Pb2TiO(SeO3)2ClF (P21) | r²SCAN | ν of the strongest IR band: 534 1/cm | band strength A of the most intense IR absorption: 1323 km/mol | total IR intensity: 12561 km/mol | highest longitudinal-optic (LO) polar mode frequency: 892 1/cm
Ca3SnTe4 (P4/mmm) | r2SCAN+rVV10 and r2SCAN | ν of the strongest IR band: 12 1/cm | band strength A of the most intense IR absorption: 1450 km/mol | total IR intensity: 3363 km/mol | highest longitudinal-optic (LO) polar mode frequency: 210 1/cm
BiSeI (bismuth selenoiodide) (Pnma) | r2SCAN+rVV10 and r2SCAN | ν of the strongest IR band: 47 1/cm | band strength A of the most intense IR absorption: 247 km/mol | total IR intensity: 595 km/mol | highest longitudinal-optic (LO) polar mode frequency: 194 1/cm
2H-YCuO2 (P63/mmc) | r²SCAN | ν of the strongest IR band: 329 1/cm | band strength A of the most intense IR absorption: 1383 km/mol | total IR intensity: 2272 km/mol | highest longitudinal-optic (LO) polar mode frequency: 726 1/cm